Simulation summary

We ran r2SCAN meta-GGA on stannite Cu2BeSnS4 and found that its band edge's slope at 300 K (valence edge at a fixed lattice) is -0.03 meV/K, its band edge's zero point shift (valence edge at a fixed lattice) is 13 meV and its band edge's shift at 300 K (valence edge at a fixed lattice) is 2 meV.
When orthorhombic PdNi5B2 in Immm, orthorhombic is calculated with PBEsol+DMFT, the largest lasting moment of a d shell in the paramagnet is 0.153 μB, the largest instantaneous moment of a d shell is 1.041 μB and the mass enhancement of the quasiparticles is 1.391.
When orthorhombic Ca3Ti3Cu4 in Amm2, orthorhombic is calculated with r2SCAN meta-GGA, the formation energy is -0.05 eV per atom.
When monoclinic FrGa(SeO4)2 in C2/m, monoclinic is calculated with HSE06 hybrid DFT, the theoretical band gap is 5.01 eV.
We ran r²SCAN+rVV10 shifted to the HSE06 gap on monoclinic indium sesquiselenide in C2/m, monoclinic and found that its refractive index at 589 nm (at 51° from a) is 3.29, its refractive index at 589 nm (along b) is 3.36 and its refractive index at 589 nm (at 31° from c) is 3.52.
When trigonal InV2Cl6 in P-31m, trigonal is calculated with HSE06 hybrid DFT, the sizes of the largest moments within atomic spheres (V) is 2.42 μB and the sizes of the largest moments within atomic spheres (In) is 0.29 μB.
When a single arsenic impurity atom in orthorhombic zirconium digermanide in Cmcm, orthorhombic is calculated with r2SCAN meta-GGA (remark: it replaces Ge; with a chemical potential of -0.13 eV for the replaced atom), the heat of solution from its element is -0.19 eV.
We ran r²SCAN+U on monoclinic Li5Ni5Sn2O12 in C2, monoclinic and found that its lowest optical vibration at Γ is 92 cm⁻¹.
When Pm-3m LaPb3(110) on Fd-3m Ge(110), fit 2 is calculated with r²SCAN+rVV10, the shortest distance across is 2.75 Å and the interface dipole is -0.687 eV.
When trigonal Li2Sr3In in P-3m1, trigonal is calculated with r2SCAN meta-GGA, the colour CIELAB (L*) is 75, the colour CIELAB (a*) is -5, the colour CIELAB (b*) is -6 and the colour CIELAB (C*) is 8.
When the rhombohedral ordered Mg0.5Hg0.5Se(01-18) surface in R3m, rhombohedral (terminated by HgSe (out of MgHgSe2) over MgHgSe2, from the bulk band edges) is calculated with r²SCAN+rVV10, the surface ionization energy is 6.00 eV.
When Hf6ZrAl in Amm2 is calculated with r2SCAN meta-GGA, the width of hyperbolic range is 0.00 eV and the mean interband ε2 from 800 to 2500 nm is 52.
When mobile holes (h⁺) in elpasolite K2NaScF6 is calculated with r²SCAN + SOC (remark: The holes are so heavy that they may hop rather than move in bands, which the calculation assumes), the Seebeck coefficient at 900 K (doping 1e+18 per cm³) is 903 μV/K, the Seebeck coefficient at 900 K (doping 1e+19 per cm³) is 704 μV/K, the Seebeck coefficient at 900 K (doping 1e+20 per cm³) is 506 μV/K and the Seebeck coefficient at 900 K (doping 1e+21 per cm³) is 307 μV/K.
When the monoclinic ordered GeSe0.25S0.75(001) surface in Pm, monoclinic (terminated by S over Ge, Ge, S and S and, on the other side, terminated by Se over Ge) is calculated with r²SCAN+rVV10, the mean surface energy is 0.15 J/m² and the mean tensile surface stress averaged over directions is 0.2 N/m.
When CuPt2Se4 in P2/m is calculated with r2SCAN meta-GGA, the mean Bader charge (Cu) is 0.45 e, the mean Bader charge (Pt) is 0.17 e and the mean Bader charge (Se) is -0.20 e.
When substitutional nitrogen on the sulfur site in monoclinic LaSbS2Br2 in P21/c, monoclinic (4e site at (0.16, 0.67, 0.8), most favorable growth conditions for the defect) is calculated with r²SCAN+rVV10 with HSE06 band edges, the formation energy with Fermi level at valence band top (charge +1) is 2.41 eV, the formation energy with Fermi level at valence band top (charge 0) is 3.10 eV and the formation energy with Fermi level at valence band top (charge -1) is 3.79 eV.
We ran r2SCAN meta-GGA on Ba2Sr6Ni in Fm-3m and found that its plasma frequency is 1.81 eV, its rms Fermi velocity is 2.95 ×10⁵ m/s, its resistivity times mean free path is 48.5 ×10⁻¹⁶ Ω m² and its spin polarisation of current is -8 %.
When LiNb3O8 in Cm (at 2 GPa) is calculated with r2SCAN meta-GGA, the lowest optical phonon at the zone centre (negative if imaginary) is 73.92 cm⁻¹, the mean electronic relative permittivity is 4.527 and the long-wavelength refractive index (mean over directions) is 2.128.
When a self-trapped hole in HgZnS2 in Cm is calculated with r2SCAN meta-GGA (remark: no self-trapped carrier was found), the trapping energy is 0.00 eV.
When tetragonal ordered BaMg0.5Zn1.5Ge2 in P-4m2, tetragonal is calculated with r2SCAN meta-GGA, the mean Bader charge (Ba) is 1.23 e, the mean Bader charge (Mg) is 1.53 e, the mean Bader charge (Zn) is 0.05 e and the mean Bader charge (Ge) is -1.03 e.
We ran r²SCAN+rVV10 on BaPdSb in P-6m2 and found that its field gradient Vzz (Ba) is -6.64 ×10²¹ V/m², its field gradient's asymmetry (Ba) is 0.00, its quadrupole coupling size (Ba) is 37.9 MHz, its highest NQR line (Ba) is 18.9 MHz, its field gradient Vzz (Pd) is 5.81 ×10²¹ V/m² and its field gradient's asymmetry (Pd) is 0.00.
When monoclinic ZnCoP2O7 in C2, monoclinic is calculated with r²SCAN+U shifted to the HSE06 gap, the onset of direct absorption at 1 per μm is 5.00 eV, the theoretical onset above band gap is 0.04 eV, the onset of direct absorption at 10 per μm is 7.02 eV, the direct absorption at 589 nm is 0.00 per μm and the efficiency of an ideal solar cell 0.5 μm thick by direct absorption is 0.0 %.
We ran r²SCAN+rVV10 on non-crystalline Al0.73Si0.27O1.64 (remark: a learned potential made the glass) and found that its harmonic heat capacity (500 K) is 1.00 J/(g K) and its harmonic heat capacity (600 K) is 1.06 J/(g K).
When monoclinic Sc2Ni in C2/m, monoclinic is calculated with r2SCAN meta-GGA, the electrons per atom (filled shells, Sc 3d) is 1.9, the band centre from the Fermi level (filled shells, Sc 3d) is -1.52 eV, the electrons per atom (filled shells, Ni 3d) is 8.9 and the band centre from the Fermi level (filled shells, Ni 3d) is -2.25 eV.
When Si on Hf's site next to interstitial F in monoclinic HfO2 in P21/c is calculated with HSE06 hybrid DFT (remark: the host may rearrange around Si_Hf–F_i(0); Si_Hf–F_i can rearrange into a lower defect), the metastable transition level above valence band (+1/0) is 0.15 eV and the metastable transition level below conduction band (+1/0) is 5.53 eV.
When tetragonal W5NiIr4 in P4/mmm, tetragonal is calculated with r2SCAN meta-GGA, the colour CIELAB (L*) is 81, the colour CIELAB (a*) is 0.00, the colour CIELAB (b*) is 0.00 and the colour CIELAB (C*) is 0.00.
When MnP-type vanadium(II) sulfide is calculated with WC, the density of states within about 0.2 eV of the Fermi level is 0.943 states/eV per atom.
We ran HSE06 hybrid DFT on substitutional tellurium on the antimony site in orthorhombic Sr3AlSb3 in Cmce, orthorhombic (Wyckoff site 16g, x = 0.16, y = 0.21, z = 0.62) (remark: further charges may be stable) and found that its transition level above valence band (+1/0) is 1.00 eV and its transition level below conduction band (+1/0) is 0.03 eV.
We ran HSE06 hybrid DFT on tetragonal Tl2ZnSiTe4 in I-42m, tetragonal and found that its theoretical band gap is 0.88 eV.
When CuTaVO6 in P-1 (P-1 order with 67% unlike pairs) is calculated with r2SCAN meta-GGA (remark: not the ground state), the hole mass (harmonic mean over directions) is 1.182 m_e, the largest spin moment on one atom is 0.671 μB and the energy relative to the P1 order is -8.109 meV/atom.
When non-crystalline silicon yttrium oxynitride (Si0.9Y0.1O0.549N0.934) is calculated with r²SCAN+rVV10 (remark: a learned potential made the glass; this method failed its lab check; its conductivities tend to be low), the Allen-Feldman thermal conductivity (100 K) is 0.410 W/(m K), the Allen-Feldman thermal conductivity (150 K) is 0.638 W/(m K), the Allen-Feldman thermal conductivity (200 K) is 0.811 W/(m K), the Allen-Feldman thermal conductivity (250 K) is 0.942 W/(m K), the Allen-Feldman thermal conductivity (400 K) is 1.18 W/(m K) and the Allen-Feldman thermal conductivity (500 K) is 1.26 W/(m K).
When triclinic BaAu2GeSe3S in P1, triclinic is calculated with r²SCAN+rVV10 shifted to the HSE06 gap, the refractive index at long wavelengths is 2.70, the electronic permittivity is 7.26, the refractive index at 589 nm is 3.01, the birefringence at long wavelengths is 0.218, the birefringence at 589 nm is 0.315 and the onset of direct absorption at 1 per μm is 2.30 eV.